CmTeF (space group P4/nmm)
functional: DFT (r2SCAN)
ΔE to next VB (same spin): 0.01 eV

SrEu(OH)2Br2 (space group Cm)
functional: DFT (r2SCAN)
ΔE to next VB (same spin): 0.00 eV